DFT results

With vdW-DF-cx, we obtain for SrLaAgIn (F$\bar{4}$3m, no. 216) a unit cell volume (Z = 4) of 468.1 Å³ and a volume per atom of 29.25 Å³.

With PBE0, we obtain for Ca$_4$SeSF$_4$ (Cmmm, no. 65) a unit cell volume of 342.7 Å³ and a number of atoms in the cell of 20.

Calculations on SnSiO4 (P-421m) with rigid-ion Morse (force field) yield a volume of the conventional unit cell of 120.9 Å³, a number of formula units Z of 2 and a volume per atom of 10.08 Å³.

Calculations on La$_2$Zn$_2$AsP (C2/m, no. 12) with PET-OMat-S (machine-learned potential) yield a cell volume of 527.6 Å³ and a number of formula units Z of 4.

Calculations on Ba2ErNbO6 (barium erbium niobium oxide) (I4/m, tetragonal) with PBE yield a unit cell volume (Z = 2) of 303.4 Å³.

Calculations on CaZnSeTe (R3m, no. 160) with PBEsol yield a unit-cell volume (hexagonal axes) of 377.4 Å³ and a number of atoms in the cell of 12.

With PBE, we obtain for CoPt (Pm-3m) a cell volume (2 atoms) of 27.45 Å³.

With r2SCAN, we obtain for Mg$_{13}$Cd$_4$In$_2$Te$_{18}$ (Pmm2, no. 25) a conventional cell volume of 1265 Å³ and a number of formula units Z of 1.

Calculations on Si$_5$C$_3$ (P$\bar{4}$3m, no. 215) with PBEsol yield a unit-cell volume (Z = 1) of 99.85 Å³.

With LAK, we obtain for Cs$_2$In$_2$(Te$_4$O$_{10}$)(TeO$_3$)$_2$ (P$\bar{1}$, no. 2) a cell volume V (Z = 1) of 487.0 Å³.

Calculations on Zr8Ir3Rh3Co2 (Cm) with PBEsol yield a unit cell volume of 553.8 Å³ and a number of formula units Z of 2.

Calculations on Si$_3$Ge (P$\bar{4}$m2, no. 115) with GFN1-xTB (tight binding) yield a volume of the unit cell of 90.21 Å³ and a number of formula units Z of 1.

With SCAN, we obtain for Ga$_2$Al$_2$PAs$_3$ (P3m1, no. 156) a cell volume V of 177.7 Å³ and a number of formula units Z of 1.

Calculations on lonsdaleite Ge with GFN1-xTB (tight binding) yield a unit cell volume (4 atoms) of 97.35 Å³ and a volume per atom of 24.34 Å³.

Calculations on Pb$_7$SeCl$_{12}$ (R$\bar{3}$, no. 148) with r2SCAN+rVV10 yield a cell volume (hexagonal axes, Z = 3) of 2044 Å³.

With GAM, we obtain for Zr$_6$NiGa$_2$ (P$\bar{6}$2m, no. 189) a unit-cell volume of 182.2 Å³ and a number of atoms in the cell of 9.

With WC, we obtain for SnSi$_2$CGe$_2$ (P3m1, no. 156) a conventional cell volume (12 atoms) of 237.5 Å³ and a volume per atom of 19.79 Å³.

Calculations on MnFe$_5$Ni$_6$ (P4/mmm, no. 123) with PBEsol yield a conventional cell volume (Z = 1) of 128.3 Å³.

Calculations on Ti4Zn3Al2 (C2/m) with r2SCAN yield a volume of the conventional unit cell of 283.1 Å³, a number of atoms in the cell of 18 and a volume per atom of 15.73 Å³.

With r2SCAN+rVV10, we obtain for GeTa2O6 (Cc) a cell volume (Z = 4) of 449.6 Å³.

With r2SCAN+U, we obtain for BaEr2CoO5 (Immm) a unit cell volume of 242.8 Å³ and a number of formula units Z of 2.

Calculations on LuScIn$_4$S$_8$ (C2/m, no. 12) with r2SCAN yield a unit cell volume of 669.9 Å³ and a number of atoms in the cell of 28.

Calculations on BeMn3Te4 (P3m1) with SevenNet-0 (machine-learned potential) (remark: not the ground state) yield a volume of the unit cell of 239.0 Å³, a number of atoms in the cell of 8 and a volume per atom of 29.87 Å³.

With PBEsol, we obtain for V$_2$InC (P6$_3$/mmc, no. 194) a volume of the conventional unit cell (Z = 2) of 103.8 Å³ and a volume per atom of 12.98 Å³.